With r2SCAN meta-GGA, we obtain for Zr$_{2}$TcTl [P4/mmm, No. 123] a bare plasma frequency ω$_{pl}$ of 2.99 eV, a root-mean-square Fermi velocity of 4.52 ×10⁵ m/s, an electrical resistivity times electron MFP of 26.5 ×10⁻¹⁶ Ω m², a minimum unscreened plasma frequency of 2.93 eV, a highest plasma frequency ω$_{p}$ in any direction of 3.02 eV and a ρ × λ (best axis) of 25.8 ×10⁻¹⁶ Ω m².